Simulation summary

| Crystal | Symmetry | Case | Theory | Remark | Result |
|---|---|---|---|---|---|
| orthorhombic Ge<sub>2</sub>Ta<sub>2</sub>O<sub>7</sub> | Cmc2<sub>1</sub>, orthorhombic | free carriers (electrons) | r2SCAN + SOC | - | thermoelectric power at room temperature and a carrier density of 1e+18 cm⁻³ -512 μV/K; thermoelectric power at room temperature and a carrier density of 1e+19 cm⁻³ -316 μV/K; thermoelectric power at room temperature and a carrier density of 1e+20 cm⁻³ -135 μV/K; thermoelectric power at room temperature and a carrier density of 1e+21 cm⁻³ -41 μV/K |
| trigonal Mg<sub>2</sub>ZnO<sub>3</sub> | P-3m1, trigonal | - | DFT-HSE06 | - | theoretical E<sub>g</sub> (direct) 5.08 eV; theoretical E<sub>g</sub> (with SOC) 4.96 eV |
| hexagonal Zr<sub>9</sub>Ta<sub>4</sub>Pt | P6<sub>3</sub>/mmc, hexagonal | - | DFT-r2SCAN | - | average net Bader charge per Zr atom 0.80 e; average net Bader charge per Ta atom -1.18 e; average net Bader charge per Pt atom -2.51 e |
| CdZnTe2 | R3m | electrons | r2SCAN + SOC | - | (S²σ/τ)_max at T = 900 K subject to abs(S) ≥ 100 μV/K 6.6 ×10¹⁰ W/(m K² s) |
| orthorhombic BaSbO(BO<sub>3</sub>) | Pnma, orthorhombic | H<sub>i</sub> center, growth conditions giving the lowest defect formation energy | r2SCAN with HSE06 band edges | - | charge-state +1 formation energy (E<sub>F</sub> at the VB maximum) -1.83 eV; charge-state 0 formation energy (E<sub>F</sub> at the VB maximum) 2.02 eV; charge-state -1 formation energy (E<sub>F</sub> at the VB maximum) 4.58 eV |
| tetragonal La<sub>5</sub>RuTe<sub>4</sub> | I4/m, tetragonal | - | r2SCAN+rVV10 | - | G 28.2 GPa; E 71.9 GPa; Poisson's ratio 0.27; density 6.58 g/cm³; bulk modulus B 52.8 GPa; universal anisotropy index A^U 1.3 |
| rhombohedral Ag<sub>3</sub>Sc<sub>3</sub>HfTe<sub>8</sub> | R-3m, rhombohedral | - | r2SCAN+rVV10 | - | Bader volume averaged over Ag sites 20.3 Å3; Bader volume averaged over Sc sites 11.9 Å3; Bader volume averaged over Hf sites 15.1 Å3; Bader volume averaged over Te sites 38.2 Å3 |
| orthorhombic La<sub>3</sub>Hf<sub>2</sub>ScGa<sub>6</sub> | Cmmm, orthorhombic | - | rVV10 | doubtful: it includes the strain energy of another functional's geometry | enthalpy of formation -0.44 eV per atom |